| Crystal | Space group | System | Theory | Remark | Result | experiment |
|---|---|---|---|---|---|---|
| Sc2Ge2O5 | P-3m1, No. 164 | - | r2SCAN+rVV10 | - | formation energy -2.31 eV per atom | - |
| CaScCu2Ge2 | P-3m1 | (11-20) surface, 6.3 Å film | DFT-PBEsol | - | density of states within about 0.2 eV of the Fermi level 0.725 states/eV per atom | - |
| Cu2Ru3O8 | C2/m, No. 12 | - | PBEsol+U | - | highest polar longitudinal frequency 738 cm-1 | - |
| In(SeO3)F | P-1 | at 300 K | DFT (r2SCAN) | - | lattice thermal conductivity within one 100 nm grain (a) 2.3 W/(m K); lattice thermal conductivity within one 100 nm grain (b) 2.3 W/(m K); lattice thermal conductivity within one 100 nm grain (c) 2.3 W/(m K) | - |
| rock-salt rubidium bromide | Fm-3m, No. 225 | - | HSE06+D3 | - | bulk modulus 16 GPa | bulk modulus 13.13 GPa (rock salt, single crystal, 295 K, isothermal, from single-crystal constants, ultrasonic pulse) |
| Co6Ge2C | P4/mmm | - | DFT (r2SCAN) | - | field gradient Vzz (Ge) -0.75 ×10²¹ V/m²; field gradient's asymmetry (Ge) 0.00; quadrupole coupling size (Ge) 3.57 MHz; highest NQR line (Ge) 0.595 MHz; field gradient Vzz (C) 0.37 ×10²¹ V/m²; field gradient's asymmetry (C) 0.00 | - |
| cubic sodium chlorate | - | - | DFT (LDA) | - | isotropic shear modulus 18.0 GPa; isotropic Young's modulus 46.7 GPa; isotropic Poisson's ratio 0.293; elastic constant C11 70.4 GPa; elastic constant C12 21.3 GPa; elastic constant C13 21.3 GPa | shear modulus 13.8 GPa (cubic, 298 K, Hill average of single-crystal constants, ultrasonic pulse), Poisson's ratio 0.277 (cubic, 298 K, Hill average of single-crystal constants, resonance), C11 49.9 GPa (single crystal, 293 K, ultrasonic), C12 14.1 GPa (single crystal, 293 K, ultrasonic) |
| Li5Ni5Sn2O12 | C2, No. 5 | - | r2SCAN+U | - | shear modulus 83 GPa; Young's modulus 209 GPa | - |
| Rh2CuAl3 | P-3m1 | - | hybrid DFT (HSE06) | - | volume 13.2 Å³ per atom | - |
| C2H4NaO6P | P2/c, No. 13 | - | r2SCAN+rVV10 | - | energy above hull 97 meV/atom; cohesive energy 4.72 eV/atom; density 2.10 g/cm³ | - |
| amorphous SiO2-Ta2O5-Sc2O3 (18.6 mol% Ta2O5 and 9.6 mol% Sc2O3, balance SiO2) | - | - | a learned potential | - | density 3.861 g/cm³; number density 66.037 atoms/nm³; mean coordination of the cations 4.573 | - |
| Ba4Sn3O10 | I4/mmm, No. 139 | - | hybrid DFT (HSE06) | - | volume 14.9 Å³ per atom | - |
| AgCo2Al3 | P4/mmm, No. 123 | - | DFT-PBEsol | - | formation energy -0.44 eV per atom | - |
| IrNiSi | P4/nmm, No. 129 | - | optB88-vdW | - | density of states within about 0.2 eV of the Fermi level 0.771 states/eV per atom | - |
| SrPd2P4 | Fddd | - | DFT (r2SCAN) | - | wavelength (dip in reflectance) 390 nm; reflectance (dip in reflectance) 35 % | - |
| Ti7VN8 | Fm-3m, No. 225 | - | DFT (r2SCAN) | - | mean linear thermal expansion (100 K) 2.3 ppm/K; mean linear thermal expansion (200 K) 5.3 ppm/K; mean linear thermal expansion (300 K) 7.0 ppm/K; mean linear thermal expansion (400 K) 7.9 ppm/K; mean linear thermal expansion (500 K) 8.4 ppm/K; mean linear thermal expansion (700 K) 8.8 ppm/K | - |
| CoNi5 | P-6m2 | - | r2SCAN + SOC | - | spin magnetisation 0.99 T | - |
| Y2Hf3Ge4 | P41212 | - | DFT (r2SCAN) | - | states at the Fermi level 0.58 per eV per atom | - |
| Y12Ni5Bi | Immm, No. 71 | - | DFT (r2SCAN) | - | states at Fermi level with spin-orbit coupling 0.84 per eV per atom | - |
| Sn in place of Ge or Si at the interface of Ti5Si3(0001) on Si0.5Ge0.5(111) | - | 1.88×10¹⁴ per cm² | DFT (r2SCAN) | another sort of site lies lower; the contact is strongly strained; an idealized interface; this method failed its lab check | energy relative to the main interface site (in place of Ge, in the interior of Si0.5Ge0.5) 0.71 eV; energy relative to the main interface site (in place of Si, in the interior of Si0.5Ge0.5) 0.70 eV; energy relative to the main interface site (in place of Si, in the sixth atomic layer of Si0.5Ge0.5) 0.65 eV; energy relative to the main interface site (in place of Si, in the third atomic layer of Si0.5Ge0.5) 0.46 eV; energy relative to the main interface site (in place of Si, in the second atomic layer of Si0.5Ge0.5) 0.00 eV; energy relative to the main interface site (in place of Ge, in the second atomic layer of Si0.5Ge0.5) 0.25 eV | - |
| Ca2P2Se6(100) slab | P2_1/c, No. 14 | top layer Se, then Se and Ca | DFT (r2SCAN) | - | filled surface states above valence top 0.11 eV; tensile surface stress averaged over directions 0.0 N/m | - |
| Sc3NiPd2Al3 | P-62m, No. 189 | - | DFT (r2SCAN) | - | field gradient Vzz (Sc) 0.88 ×10²¹ V/m²; field gradient's asymmetry (Sc) 0.87; quadrupole coupling size (Sc) 4.67 MHz; highest NQR line (Sc) 0.919 MHz; field gradient Vzz (Ni) 2.59 ×10²¹ V/m²; field gradient's asymmetry (Ni) 0.00 | - |
| tantalum heminitride | P-31m, No. 162 | (0001) plane strained biaxially by -0.75% | hybrid DFT (HSE06) | - | theoretical band gap 0.00 eV | unstrained Ta2N (phase not stated): band gap 0 eV (metallic, no gap) |
| amorphous Si2N2O | - | C on Si's site | hybrid DFT (HSE06) | this method missed its lab check in oxides; a learned potential made the glass | standard deviation over sites of the vertical level above valence band (charge 0 to -1) 0.74 eV; standard deviation over sites of the vertical level above valence band (charge -1 to 0) 0.59 eV | - |
| SbSeF | P3m1, No. 156 | - | hybrid DFT (HSE06) | - | theoretical layer band gap 2.67 eV | - |
| SrIrIn2 | Cmcm | - | DFT (r2SCAN) | - | bulk modulus 61 GPa | - |
| TiInSeS | R3m, No. 160 | - | DFT (r2SCAN) | - | formation energy -1.07 eV per atom | - |
| LaMgAg4In2 | R-3m, No. 166 | - | DFT (r2SCAN) | - | states at the Fermi level 0.47 per eV per atom | - |
| Ni4Zn | I4/m, No. 87 | - | DFT (r2SCAN) | - | electrons per atom (filled shells, Ni 3d) 8.9; band centre from the Fermi level (filled shells, Ni 3d) -2.10 eV; electrons per atom (filled shells, Zn 3d) 10; band centre from the Fermi level (filled shells, Zn 3d) -7.43 eV | - |
| Pb3CdS2Te2 | Pm | In substituting for Pb (site 3 of 3), 16.7% In | DFT (r2SCAN) | - | theoretical gap between filled and empty levels 0.000 eV | - |
| BaSm2CoO5 | Immm | - | r2SCAN+U | - | electrons per atom (filled shells, Ba 5p) 5.9; band centre from the valence band top (filled shells, Ba 5p) -12.33 eV; electrons per atom (filled shells, Sm 5d) 1.3; band centre from the valence band top (filled shells, Sm 5d) -3.22 eV; electrons per atom (filled shells, Co 3d) 7.2; band centre from the valence band top (filled shells, Co 3d) -2.87 eV | - |
| Cu3NbTe2S2 | Cmm2, No. 35 | - | DFT (r2SCAN) | - | refractive indices for light polarised (along a) 2.908; refractive indices for light polarised (along b) 2.702; refractive indices for light polarised (along c) 2.692 | - |